Computed values

DFT-r2SCAN gives Pd2TiIn (P4/mmm) a reflectance dip wavelength of 560 nm and a reflectivity at the dip of 49 %.

DFT-r2SCAN predicts that Ca5Ag2Si2 (Cmce) has a reflectance dip wavelength of 560 nm and a reflectivity at the dip of 38 %.

DFT-r2SCAN predicts that Mg6Zn5Ga (Cmmm) has a reflectance dip wavelength of 510 nm and a reflectivity at the dip of 70 %.

DFT-r2SCAN gives Y2MgRh4Ga3 (P-4m2) a reflectance dip wavelength of 510 nm and a reflectivity at the dip of 55 %.